Calculated properties

formula & symmetry & method & remark & result \\
\hline
La$_{3}$Mg$_{2}$P$_{2}$Se$_{2}$ & R$\bar{3}$m & r2SCAN+rVV10 & - & width of the hyperbolic range of photon energy 0.28 eV; chroma C* 9; lightness L* 48; redness a* -7; yellowness b* -6; least plasma energy over polarisations 0.85 eV \\
ZrC on CdS(10-10) & - & r2SCAN with HSE06 band edges & this method failed a lab check: a barrier's change between two contacts on one III–V crystal; this method failed a lab check: a barrier's change between two nitrides or other such compounds on Si or Ge & electron barrier -0.214 eV; hole barrier 2.38 eV \\
PdAgAl$_{2}$ & P4/mmm & r²SCAN & - & bulk modulus 137 GPa \\
Na3Sm2BiS6 & C2/m & r²SCAN & - & mean Bader charge (Na) 0.87 e; mean Bader charge (Sm) 1.95 e; mean Bader charge (Bi) 1.39 e; mean Bader charge (S) -1.32 e \\